DFT results

MgZnS₂ [P4̄m2]; HSE06; net moment: 0.00 μB per atom